Simulation summary

At the PET-OMat-S (machine-learned potential) level, ZnCo2Sc2 in Immm shows a cell volume (Z = 2) of 157.6 Å³.